First-principles data

With r2SCAN+rVV10, we obtain for Cu2MnGaTe4 [No. 121] a quadrupole coupling size (Mn) of 5.71 MHz, a highest NQR line (Mn) of 1.71 MHz, a field gradient Vzz (Ga) of -0.29 ×10²¹ V/m², a field gradient's asymmetry (Ga) of 0.00, a quadrupole coupling size (Ga) of 1.19 MHz and a highest NQR line (Ga) of 0.597 MHz.
Calculations on Sr2NiSbO6 [No. 87] with r2SCAN+U yield a quadrupole coupling size (Ni) of 5.87 MHz, a highest NQR line (Ni) of 2.93 MHz, a field gradient Vzz (Sb) of -8.90 ×10²¹ V/m², a field gradient's asymmetry (Sb) of 0.00, a quadrupole coupling size (Sb) of 117 MHz and a highest NQR line (Sb) of 35.1 MHz.
With r2SCAN, we obtain for Zr3NiIrPtAl3 [P-6] a quadrupole coupling size (Ni) of 13.6 MHz, a highest NQR line (Ni) of 6.79 MHz, a field gradient Vzz (Al) of 0.89 ×10²¹ V/m², a field gradient's asymmetry (Al) of 0.72, a quadrupole coupling size (Al) of 3.15 MHz and a highest NQR line (Al) of 0.873 MHz.
With r2SCAN+U, we obtain for Li2Mn3GaO8 [No. 12] a quadrupole coupling size (Ga) of 15.9 MHz and a highest NQR line (Ga) of 8.52 MHz.